DFT results

At the SevenNet-l3i5 (machine-learned potential) level, LaBiAl$_{2}$O$_{6}$ [No. 125] shows a volume of the conventional unit cell of 221.4 Å³, a number of atoms in the cell of 20 and a volume per atom of 11.07 Å³.
According to rev-vdW-DF2, HfTeF$_{2}$ [No. 160] has a unit cell volume (hexagonal axes, Z = 3) of 196.0 Å³.
According to PBEsol, TaNbW$_{6}$ [No. 47] has a cell volume of 128.6 Å³, a number of formula units Z of 1 and a volume per atom of 16.07 Å³.
At the LDA level, BiO2 [P42/mnm] shows a cell volume (6 atoms) of 90.79 Å³ and a volume per atom of 15.13 Å³.